Calculated properties

| Crystal | Symmetry | Functional | Result |
|---|---|---|---|
| Tl2CuAuSe4 | I-4 | r2SCAN+rVV10 | occupied Au 5d band centre relative to EF -3.69 eV; 4p-projected electron count per Se site in the occupied bands 4.5; occupied Se 4p band centre relative to EF -3.54 eV |
| La3ScSb4 | P2/c | r2SCAN+rVV10 | occupied Sb 5s band centre relative to EF -8.63 eV; 5p-projected electron count per Sb site in the occupied bands 3.8; occupied Sb 5p band centre relative to EF -1.83 eV |